Q: What does HSE06 give for a neutral selenium vacancy (VSe) (next to 2 Sb and 1 Ti) in a sheet of TiSbSe₄ (cell size N_atoms = 36)?
A: The DOS near EF (about ±0.4 eV) is 0.197 states/eV per atom.

Q: What does r2SCAN give for NiPt(CN)6 (space group Fm-3m) (at 300 K)?
A: The thermal-conductivity-weighted median phonon group velocity is 3.6 km/s.

Q: What does r2SCAN give for Ta3P (space group P42/n)?
A: The resistivity–mean free path product along the worst axis is 26.7 ×10⁻¹⁶ Ω m².

Task: estimate the r2SCAN result for PdCu3Ga3 (space group P63/m).
Answer: Ga 4p PDOS per atom integrated over occupied states 2.4 and occupied Ga 4p band center relative to the Fermi level -4.30 eV

Task: estimate the r²SCAN+D3(BJ) result for a neutral B vacancy (site 1 of 5) in Al3B5N5P3 (space group Cm) (32-atom cell) (remark: doubtful: the cell, or its vacuum, may be too small for this result).
Answer: total spin moment per cell 0.500 Bohr magnetons and maximum site-projected spin moment 0.152 Bohr magnetons

Q: What does r2SCAN give for PbHgGdNa (space group #216)?
A: The net spin moment is 0.00 μB per atom.

Q: What does HSEsol give for Eu2PdPtGe6 (space group Amm2)?
A: The calculated E_gap is 0.00 eV.

Q: What does r²SCAN+SOC give for p-type carriers in mercury indium selenide (HgIn₂Se₄) (space group #82) (remark: The undoped crystal's own electrons and holes change the coefficient by 10 μV/K or more up to 10¹⁸ per cm³ at 900 K, and the second set's often at heavier doping and lower temperature too. Those values hang on the gap, and on giving electrons and holes the same relaxation time. r2SCAN usually makes a gap too narrow. HSE06 gives these bands a gap of 1.33 eV)?
A: The Seebeck coefficient at 900 K and a carrier concentration of 1e+18 cm⁻³ is 630 μV K⁻¹, the Seebeck coefficient at 900 K and a carrier concentration of 1e+19 cm⁻³ is 496 μV K⁻¹, the Seebeck coefficient at 900 K and a carrier concentration of 1e+20 cm⁻³ is 306 μV K⁻¹ and the Seebeck coefficient at 900 K and a carrier concentration of 1e+21 cm⁻³ is 143 μV K⁻¹.

Q: What does r²SCAN+rVV10 give for TlRbTeCl₆ (space group #163)?
A: The E_above_hull is 73 meV/atom, the atomisation energy per atom is 2.73 eV per atom, the mass density is 3.52 g/cm^3 and the formation enthalpy with spin-orbit coupling is -1.195 eV per atom.

Q: What does HSE06 give for C₉H₃N₃ (space group #15)?
A: The calculated E_gap is 4.11 eV.

Q: What does r²SCAN+rVV10 give for CuCo₂Zr₂ (space group #15) (remark: doubtful: it includes the strain energy of another functional's geometry)?
A: The formation energy per atom is -0.15 eV per atom.

Q: What does r²SCAN+U+rVV10 shifted to the HSE06 gap give for Fr2KMoCl6 (space group Fm-3m)?
A: The zero-frequency electronic refractive index is 1.78, the high-frequency dielectric constant ε∞ is 3.18, the RI at 589 nm is 1.82, the Abbe number (νd) is 31, the direct absorption onset at α = 1 μm⁻¹ is 4.40 eV and the calculated onset–gap separation (E_onset − E_gap) is 0.74 eV.

Q: What does r²SCAN+rVV10 give for amorphous Al65Ta35 oxide (remark: a learned potential made the glass)?
A: The ρ is 5.26 g/cm^3.

Q: What does r²SCAN+rVV10 give for NbTe2 (space group P63/mmc)?
A: The layer exfoliation energy is 22.3 meV/Å², the energy cost per atom of exfoliating a layer is 88 meV/atom and the ionization potential of the 2D sheet is 5.19 eV.

Task: estimate the r2SCAN result for CaGeS₃O₁₂ (space group #161).
Answer: me* in the ab plane 0.48 mₑ and conduction-band effective mass along c 0.41 mₑ

Task: estimate the r²SCAN+rVV10 with HSE06 band edges result for a gallium-on-germanium substitution (GaGe) in orthorhombic germanium selenide (in the growth limit that most favours this defect).
Answer: E_f(q = +1, EF = E_VBM) 0.84 eV, E_f(q = 0, EF = E_VBM) 1.13 eV and E_f(q = -1, EF = E_VBM) 1.55 eV

Q: What does r²SCAN+rVV10 give for a-Si₇N₃ (density 2.320 g/cm³) (remark: a learned potential made the glass)?
A: The phonon heat capacity Cv(500 K) in the harmonic approximation is 0.896 J g⁻¹ K⁻¹ and the phonon heat capacity Cv(600 K) in the harmonic approximation is 0.935 J g⁻¹ K⁻¹.

Task: estimate the WC result for sodium iron trifluoride (NaFeF₃) (space group #63) (uniaxial strain ∥ [010]: +2%).
Answer: net spin moment 0.80 μB per atom

Q: What does r2SCAN give for L10 GaMn (space group #123)?
A: The bare conduction-electron plasma energy Ep is 3.72 eV, the minimum unscreened plasma energy over polarizations is 3.20 eV, the lowest plasmon energy is 16.27 eV, the solar-weighted absorptance of an optically thick sample is 45 %, the luminous transmittance T_lum for a 10 nm thin film is 27 % and the hyperbolic spectral bandwidth Δ(ħω) is 0.00 eV.

Q: What does HSE06 give for La₄BaSi₃O₁₃ (space group #173)?
A: The calculated E_gap is 6.46 eV.

Q: What does G₀W₀@r²SCAN, before the exciton give for CdGe₂O₅ (space group #2)?
A: The calculated G0W0 band gap without excitonic effects is 4.27 eV.

Task: estimate the r2SCAN result for the monoclinic MoGd₂O₆ (010) surface (terminated by 2 O, with 2 O, 2 O and 3 Gd beneath).
Answer: surface energy per unit area 1.07 J/m²

Q: What does PBEsol give for Fe2Co3Pd4 (space group C2/m)?
A: The calculated E_gap is 0.00 eV.

Q: What does r²SCAN+rVV10 give for AcIClF (space group #160)?
A: The formation energy per atom is -3.14 eV per atom.